## intermetallic Sr2Ca5Ag2 in Cmce, #64
r2SCAN results
E_above_hull: 32 meV atom⁻¹
cohesion energy: 2.32 eV per atom
electronic DOS g(E_F): 0.85 per eV per atom
Sommerfeld constant without mass enhancement: 18.09 mJ/(mol K²)
volumetric mass density: 2.81 g/cm³

## intermetallic Cu3Ga in Pm-3m, #221
r2SCAN results
E_above_hull: 10 meV atom⁻¹
cohesion energy: 3.73 eV per atom
electronic DOS g(E_F): 0.28 per eV per atom
Sommerfeld constant without mass enhancement: 2.60 mJ/(mol K²)
volumetric mass density: 8.91 g/cm³

## NpRu2RhB2 in Cmmm
r2SCAN results
E_above_hull: 0.0 meV atom⁻¹
cohesion energy: 6.39 eV per atom
electronic DOS g(E_F): 0.52 per eV per atom
Sommerfeld constant without mass enhancement: 7.26 mJ/(mol K²)
volumetric mass density: 11.93 g/cm³
formation energy per atom including spin-orbit coupling: -0.584 eV per atom

## Ru2Ca2Ge2C in C2/m, #12
r2SCAN results
E_above_hull: 0.0 meV atom⁻¹
cohesion energy: 5.16 eV per atom
electronic DOS g(E_F): 0.34 per eV per atom
Sommerfeld constant without mass enhancement: 5.67 mJ/(mol K²)
volumetric mass density: 5.76 g/cm³

## intermetallic HfTiPd in P4/nmm, #129
r2SCAN results
E_above_hull: 13 meV atom⁻¹
cohesion energy: 5.52 eV per atom
electronic DOS g(E_F): 0.60 per eV per atom
Sommerfeld constant without mass enhancement: 4.23 mJ/(mol K²)
volumetric mass density: 10.46 g/cm³
formation energy per atom including spin-orbit coupling: -0.471 eV per atom

## V3FeRu4 in R-3m
r2SCAN results
E_above_hull: 0.0 meV atom⁻¹
cohesion energy: 5.76 eV per atom
electronic DOS g(E_F): 0.75 per eV per atom
Sommerfeld constant without mass enhancement: 14.16 mJ/(mol K²)
volumetric mass density: 9.56 g/cm³

## MgRuGe4 (magnesium ruthenium germanide) in I4/mcm, #140
r2SCAN results
E_above_hull: 72 meV atom⁻¹
cohesion energy: 4.07 eV per atom
electronic DOS g(E_F): 0.13 per eV per atom
Sommerfeld constant without mass enhancement: 1.86 mJ/(mol K²)
volumetric mass density: 6.80 g/cm³

## double perovskite barium magnesium rhenium oxide (Ba2MgReO6)
r2SCAN results
E_above_hull: 0.0 meV atom⁻¹
cohesion energy: 5.75 eV per atom
electronic DOS g(E_F): 0.40 per eV per atom
Sommerfeld constant without mass enhancement: 9.3 mJ/(mol K²)
volumetric mass density: 7.31 g/cm³
formation energy per atom including spin-orbit coupling: -2.707 eV per atom

## Na3Pu3VS8 (sodium plutonium vanadium sulfide) in R-3m, #166
r2SCAN results
E_above_hull: 21 meV atom⁻¹
cohesion energy: 4.49 eV per atom
electronic DOS g(E_F): 0.51 per eV per atom
Sommerfeld constant without mass enhancement: 17.8 mJ/(mol K²)
volumetric mass density: 5.15 g/cm³
formation energy per atom including spin-orbit coupling: -1.739 eV per atom

## PtAu4 in Cmmm
r2SCAN results
E_above_hull: 66 meV atom⁻¹
cohesion energy: 3.81 eV per atom
electronic DOS g(E_F): 0.34 per eV per atom
Sommerfeld constant without mass enhancement: 4.05 mJ/(mol K²)
volumetric mass density: 18.62 g/cm³
formation energy per atom including spin-orbit coupling: 0.063 eV per atom

## GeSiTe3 in P-31m, #162
r²SCAN+rVV10 results
E_above_hull: 10 meV atom⁻¹
cohesion energy: 3.34 eV per atom
electronic DOS g(E_F): 0.46 per eV per atom
Sommerfeld constant without mass enhancement: 5.45 mJ/(mol K²)
volumetric mass density: 5.54 g/cm³
formation energy per atom including spin-orbit coupling: -0.064 eV per atom

## Ba2TiIrO6 (barium titanium iridium oxide) in Fm-3m, #225
r2SCAN results
E_above_hull: 10 meV atom⁻¹
cohesion energy: 5.92 eV per atom
electronic DOS g(E_F): 0.32 per eV per atom
Sommerfeld constant without mass enhancement: 7.4 mJ/(mol K²)
volumetric mass density: 7.91 g/cm³
formation energy per atom including spin-orbit coupling: -2.643 eV per atom

## intermetallic TaMn4Ru in F-43m, #216
r2SCAN results
E_above_hull: 160 meV atom⁻¹
cohesion energy: 4.53 eV per atom
electronic DOS g(E_F): 0.63 per eV per atom
Sommerfeld constant without mass enhancement: 8.82 mJ/(mol K²)
volumetric mass density: 10.39 g/cm³
formation energy per atom including spin-orbit coupling: 0.000 eV per atom

## Ni3Mn2VP6O24 in R3, #146
r²SCAN+U results
E_above_hull: 123 meV atom⁻¹
electronic DOS g(E_F): 0.27 per eV per atom
Sommerfeld constant without mass enhancement: 22.7 mJ/(mol K²)
volumetric mass density: 3.53 g/cm³

## intermetallic Sc2Co3Ni in P6_3/mmc, #194
r2SCAN results
E_above_hull: 6 meV atom⁻¹
cohesion energy: 4.82 eV per atom
electronic DOS g(E_F): 0.54 per eV per atom
Sommerfeld constant without mass enhancement: 7.68 mJ/(mol K²)
volumetric mass density: 6.58 g/cm³

## BaSr6Ca5 in Immm
r2SCAN results
E_above_hull: 35 meV atom⁻¹
cohesion energy: 1.91 eV per atom
electronic DOS g(E_F): 1.10 per eV per atom
Sommerfeld constant without mass enhancement: 31.1 mJ/(mol K²)
volumetric mass density: 2.32 g/cm³

## K6HfF12 (potassium hafnium fluoride) in R-3, #148
r2SCAN results
E_above_hull: 74 meV atom⁻¹
cohesion energy: 4.12 eV per atom
electronic DOS g(E_F): 0.69 per eV per atom
Sommerfeld constant without mass enhancement: 31.0 mJ/(mol K²)
volumetric mass density: 2.91 g/cm³
formation energy per atom including spin-orbit coupling: -2.959 eV per atom

## Rb2Cd2USe4 in C2/m
r²SCAN+rVV10 results
E_above_hull: 79 meV atom⁻¹
cohesion energy: 3.49 eV per atom
electronic DOS g(E_F): 0.03 per eV per atom
Sommerfeld constant without mass enhancement: 0.63 mJ/(mol K²)
volumetric mass density: 5.85 g/cm³
formation energy per atom including spin-orbit coupling: -1.143 eV per atom

## intermetallic VNiIr2 in P4/mmm, #123
r2SCAN results
E_above_hull: 38 meV atom⁻¹
cohesion energy: 6.30 eV per atom
electronic DOS g(E_F): 0.87 per eV per atom
Sommerfeld constant without mass enhancement: 8.24 mJ/(mol K²)
volumetric mass density: 15.84 g/cm³
formation energy per atom including spin-orbit coupling: -0.409 eV per atom

## intermetallic CrIr2 in Pnma, #62
r2SCAN results
E_above_hull: 71 meV atom⁻¹
cohesion energy: 6.09 eV per atom
electronic DOS g(E_F): 0.42 per eV per atom
Sommerfeld constant without mass enhancement: 3.00 mJ/(mol K²)
volumetric mass density: 17.77 g/cm³
formation energy per atom including spin-orbit coupling: -0.182 eV per atom

## Sr2Pt4In3Ge (strontium platinum indium germanide) in P-4m2, #115
r2SCAN results
E_above_hull: 67 meV atom⁻¹
cohesion energy: 4.51 eV per atom
electronic DOS g(E_F): 0.42 per eV per atom
Sommerfeld constant without mass enhancement: 9.8 mJ/(mol K²)
volumetric mass density: 10.07 g/cm³
formation energy per atom including spin-orbit coupling: -0.737 eV per atom

## intermetallic Zr2VAl3 in R-3m, #166
r2SCAN results
E_above_hull: 0.0 meV atom⁻¹
cohesion energy: 5.00 eV per atom
electronic DOS g(E_F): 0.22 per eV per atom
Sommerfeld constant without mass enhancement: 3.12 mJ/(mol K²)
volumetric mass density: 4.86 g/cm³

## intermetallic SrMgNiZn2 in Imm2, #44
r2SCAN results
E_above_hull: 106 meV atom⁻¹
cohesion energy: 2.35 eV per atom
electronic DOS g(E_F): 0.53 per eV per atom
Sommerfeld constant without mass enhancement: 6.25 mJ/(mol K²)
volumetric mass density: 4.93 g/cm³

## SrPd2Ga2 in I4/mmm
r2SCAN results
E_above_hull: 86 meV atom⁻¹
cohesion energy: 3.82 eV per atom
electronic DOS g(E_F): 0.47 per eV per atom
Sommerfeld constant without mass enhancement: 5.50 mJ/(mol K²)
volumetric mass density: 7.21 g/cm³

## BiSc4Sb2Te in P2/m, #10
r²SCAN+rVV10 results
E_above_hull: 12 meV atom⁻¹
cohesion energy: 4.57 eV per atom
electronic DOS g(E_F): 0.30 per eV per atom
Sommerfeld constant without mass enhancement: 5.60 mJ/(mol K²)
volumetric mass density: 6.18 g/cm³
formation energy per atom including spin-orbit coupling: -1.128 eV per atom

## In2SnAs3 (indium tin arsenide) in Imm2, #44
r²SCAN+rVV10 results
E_above_hull: 96 meV atom⁻¹
cohesion energy: 3.17 eV per atom
electronic DOS g(E_F): 0.20 per eV per atom
Sommerfeld constant without mass enhancement: 2.88 mJ/(mol K²)
volumetric mass density: 5.57 g/cm³
formation energy per atom including spin-orbit coupling: -0.176 eV per atom

## HP-SnPdLa
r2SCAN results
E_above_hull: 0.0 meV atom⁻¹
cohesion energy: 4.75 eV per atom
electronic DOS g(E_F): 0.24 per eV per atom
Sommerfeld constant without mass enhancement: 1.74 mJ/(mol K²)
volumetric mass density: 8.38 g/cm³
formation energy per atom including spin-orbit coupling: -0.984 eV per atom

## SrMg5Si3 (strontium magnesium silicide) in Cmcm, #63
r2SCAN results
E_above_hull: 65 meV atom⁻¹
cohesion energy: 2.94 eV per atom
electronic DOS g(E_F): 0.04 per eV per atom
Sommerfeld constant without mass enhancement: 0.81 mJ/(mol K²)
volumetric mass density: 2.39 g/cm³

## LaRhSb (lanthanum rhodium antimonide) in I4_1md, #109
r²SCAN+rVV10 results
E_above_hull: 19 meV atom⁻¹
cohesion energy: 5.37 eV per atom
electronic DOS g(E_F): 0.50 per eV per atom
Sommerfeld constant without mass enhancement: 3.51 mJ/(mol K²)
volumetric mass density: 8.10 g/cm³
formation energy per atom including spin-orbit coupling: -1.085 eV per atom
lab value: LaRhSb (Pnma): Sommerfeld coefficient = 7.71 mJ/(mol K²)

## intermetallic La2Mg16Pd in R3m, #160
r2SCAN results
E_above_hull: 48 meV atom⁻¹
cohesion energy: 2.19 eV per atom
electronic DOS g(E_F): 0.56 per eV per atom
Sommerfeld constant without mass enhancement: 24.9 mJ/(mol K²)
volumetric mass density: 2.83 g/cm³

## intermetallic CuAgZn2 in P4/mmm, #123
r2SCAN results
E_above_hull: 24 meV atom⁻¹
cohesion energy: 2.50 eV per atom
electronic DOS g(E_F): 0.22 per eV per atom
Sommerfeld constant without mass enhancement: 2.08 mJ/(mol K²)
volumetric mass density: 8.98 g/cm³

## BaGdCo2O5 (barium gadolinium cobalt oxide) in P4/mmm, #123
r2SCAN results
E_above_hull: 23 meV atom⁻¹
cohesion energy: 5.62 eV per atom
electronic DOS g(E_F): 0.30 per eV per atom
Sommerfeld constant without mass enhancement: 6.39 mJ/(mol K²)
volumetric mass density: 7.17 g/cm³